Compound; Symmetry; Case; Theory; Remark; Result
gallium nitride (000-1)–ZrAg interface; -; -; r2SCAN; -; interface energy 0.71 J/m²
CoPS; Pca21; -; r2SCAN; signs depend on the cell's orientation; "piezoelectric strain coefficient (d15) 0.7 pC/N; piezoelectric strain coefficient (d24) 0.3 pC/N; piezoelectric strain coefficient (d31) 0.5 pC/N; piezoelectric strain coefficient (d32) -0.3 pC/N; piezoelectric strain coefficient (d33) -0.1 pC/N"
C12H7BrCl2O3S; P-1; -; r2SCAN+rVV10 shifted to the HSE06 gap; -; "onset of direct absorption at 1 per μm 4.47 eV; calculated onset above band gap 0.16 eV; onset of direct absorption at 10 per μm 4.68 eV; direct absorption at 589 nm 0.00 per μm; efficiency of an ideal solar cell 0.5 μm thick by direct absorption 0.0 %"
diamond-cubic Ge; Fd-3m; interstitial Ni, in the growth that favours it most; r2SCAN with HSE06 band edges; further charges may be stable; formation energy with Fermi level in mid gap 2.02 eV
Bi3In3Ca2; Pmmm; -; r2SCAN+rVV10; -; states at the Fermi level 0.41 per eV per atom
In3Zr; I4/mmm; -; r2SCAN; -; "elastic constant (C11) 144 GPa; elastic constant (C12) 79.4 GPa; elastic constant (C13) 44.0 GPa; elastic constant (C33) 149 GPa; elastic constant (C44) 53.9 GPa; elastic constant (C66) 86.6 GPa"
Hg2LiNaCl6; R-3; -; r2SCAN+rVV10; -; "field gradient Vzz (Na) 0.103 ×10²¹ V/m²; field gradient's asymmetry (Na) 0.00; quadrupole coupling size (Na) 0.258 MHz; highest NQR line (Na) 0.129 MHz; field gradient Vzz (Li) 0.00 ×10²¹ V/m²; field gradient Vzz (Cl) 16.2 ×10²¹ V/m²"
(0 1 0) As2Te3O11 surface; P-1; terminated by O (out of AsTeO) over O, O, AsTe (out of AsTeO) and O, from the bulk band edges; HSE06; -; surface ionization energy 8.09 eV
NaSr2InBr6; R3; neutral Br vacancy (site 2 of 2), 30-atom cell; r2SCAN; -; "net spin moment of the cell 1 μB; largest spin moment on one atom 0.178 μB"
CaSc2HfS6; R3; -; r2SCAN; -; cohesive energy with spin-orbit coupling 5.45 eV/atom
Al2SbP; I-42d; -; r2SCAN+rVV10; -; "hole mass (in the ab plane) 0.66 m_e; hole mass (along c) 0.49 m_e"
Cu2CoPt6W3; Cmmm; -; HISS; -; volume 14.3 Å³/atom
Zn3Pt4Ta; P4/mmm; -; r2SCAN; metallic, and in good metals electrons carry most of the heat; "bulk over shear modulus 2.50; longitudinal sound speed 4.41 km/s; transverse sound speed 2.25 km/s; mean sound speed 2.52 km/s; Debye temperature 307 K; minimum lattice thermal conductivity 0.83 W/(m K)"
beta-MoSi2; -; scandium replacing molybdenum (Sc_Mo), 1 in every 9 substituted; r2SCAN; -; "lattice constant a 4.647 Å; lattice constant c 6.531 Å; mean distance from the doped site to its 10 nearest neighbours 2.659 Å; change in volume per atom 1.944 %"
CuInO5P; Pnma; -; r2SCAN; -; magnetic moment 0.00 μB/atom
KNbS4; C2/c; -; r2SCAN+rVV10; -; volume 26.1 Å³/atom
Hf2Au3Cu; -; (110) film, about 7 Å thick, with Hg for the outermost Au; r2SCAN; doubtful; work function 4.37 eV
MnNbB; P-62m; -; r2SCAN; -; "quadrupole coupling size (Mn) 41.6 MHz; highest NQR line (Mn) 12.0 MHz"
4H-SiC; P63mc; F on C's site next to a vacancy of Si; HSE06; v_Si can rearrange into a lower defect; "binding energy (positive if they attract) (Fermi level at the valence band's top) 2.92 eV; binding energy (positive if they attract) (Fermi level at mid-gap) 4.13 eV; binding energy (positive if they attract) (between neutral defects) 5.55 eV"
C13H20O7; P21; -; r2SCAN+rVV10; -; "electrons per atom (filled shells, C 2p) 2.7; band centre from the valence band top (filled shells, C 2p) -4.78 eV; electrons per atom (filled shells, H 1s) 0.7; band centre from the valence band top (filled shells, H 1s) -5.04 eV; electrons per atom (filled shells, O 2p) 4.5; band centre from the valence band top (filled shells, O 2p) -3.27 eV"
PbNaAs; P6_3mc; -; r2SCAN+rVV10; -; "shear modulus 14.1 GPa; Young's modulus 35.9 GPa; Poisson ratio 0.27; density 6.05 g/cm³; hydrostatic bulk modulus 23.3 GPa; universal anisotropy index 1.9"
Mn2(PO4)(P2O7); P-1; -; HSE06; -; calculated least direct gap 1.90 eV
FeAs3O9; Cc; -; r2SCAN+U; -; "Neel temperature 8.8 K; mean field temperature 15 K; Curie Weiss temperature -17 K; magnon bandwidth 1.7 meV; fastest magnon speed 1.1 km/s; slowest magnon speed 0.36 km/s"
SnIrZr; F-43m; -; r2SCAN; -; "wavelength (dip in reflectance) 450 nm; reflectance (dip in reflectance) 49 %"